DFT results

Within DFT-PBEsol, MgCa7Si4 (space group P-43m) is found to have an energy of formation of -0.40 eV/atom. SnIn2STe2 (space group P3m1) was studied in SG4, where its energy of formation equals -0.29 eV/atom. Lu3O4Br (space group Cmcm) was studied in DFT (r2SCAN), where its energy of formation equals -3.59 eV/atom. RuTa2Te4 (space group P-1) was studied in r2SCAN+rVV10, where its energy of formation equals -0.41 eV/atom. V2MoSi (space group Ama2) was studied in SCAN (remark: doubtful: it includes the strain energy of another functional's geometry), where its energy of formation equals -0.50 eV/atom. NbAu2 (space group P6/mmm) was studied in PET-OMATPES (a learned potential that was trained on r2SCAN), at its own relaxed structure and not DFT's, where its energy of formation equals -0.17 eV/atom. GaV3N (space group Cmcm) was studied in vdW-DF-cx (remark: doubtful: it includes the strain energy of another functional's geometry), where its energy of formation equals -0.85 eV/atom. Within DFT (r2SCAN), Na3B5O8S (space group P21/c) is found to have an energy of formation of -2.35 eV/atom. Fe5As4 (space group I4/m) was studied in DFT (r2SCAN), where its energy of formation equals -0.09 eV/atom. Within N12, ZnNi2Co (space group P4/mmm) (remark: doubtful: it includes the strain energy of another functional's geometry) is found to have an energy of formation of -0.11 eV/atom. Sn4Ca (space group I4/mmm) was studied in PET-MAD-S 1.6 (machine-learned potential), where its energy of formation equals -0.07 eV/atom. RuAu3F7 (space group Imm2) was studied in DFT (LDA) (remark: doubtful: it includes the strain energy of another functional's geometry), where its energy of formation equals -1.06 eV/atom. Al3Cu3Ag (space group I4mm) was studied in DFT (r2SCAN) (remark: doubtful: it includes the strain energy of another functional's geometry), where its energy of formation equals -0.11 eV/atom. Experiment gives TlS (I4/mcm) a formation enthalpy of -52.72 kJ/mol, or -0.2732 eV/atom (298 K). Within DFT-PBE, tetragonal thallium monosulfide (space group I4/mcm) is found to have an energy of formation of -0.20 eV/atom. ScLiTe2 (space group R-3m) was studied in DFT-PBEsol, where its energy of formation equals -1.19 eV/atom. Within DFT (r2SCAN), starovaite (V3Cu5KO13) is found to have an energy of formation of -1.72 eV/atom. Pb3P6O6N8 (space group P-3) was studied in DFT (r2SCAN), where its energy of formation equals -1.17 eV/atom. Within DFT-PBEsol, Nb2TaTi3GeSi2 (space group Ima2) is found to have an energy of formation of -0.67 eV/atom. Co6HfZr2Si6 (space group Fmmm) was studied in hybrid DFT (HSE06) (remark: doubtful: it includes the strain energy of another functional's geometry), where its energy of formation equals -0.66 eV/atom. PdNb2Ti3 (space group P4/mmm) was studied in DFT (r2SCAN), where its energy of formation equals -0.18 eV/atom. Experiment gives As (yellow) a formation enthalpy of 14.6 kJ/mol (relative to grey arsenic). Within r2SCAN+rVV10, black arsenic is found to have an energy of formation of 0.00 eV/atom. PtSrP6 (space group C2/m) was studied in DFT-PBEsol, where its energy of formation equals -0.46 eV/atom. Within hybrid DFT (HSE06), BiAuSr (space group P-6m2) is found to have an energy of formation of -0.77 eV/atom. Within rev-vdW-DF2, Mo4SSe3Te4 (space group Cm) is found to have an energy of formation of -0.49 eV/atom.